{"formula": "BaIrGa₃", "sg": "No. 74", "xc": "r²SCAN", "cell volume [Å³]": 444.0, "number of atoms in the cell": 20}
{"formula": "Sn6Se5Te", "sg": "P-3m1", "xc": "MS2", "unit cell volume [Å³]": 325.1, "number of formula units Z": 1}